Ag5AuTe4 (space group No. 12)
functional: r²SCAN+rVV10
density of states at the Fermi level: 0.31 per eV per atom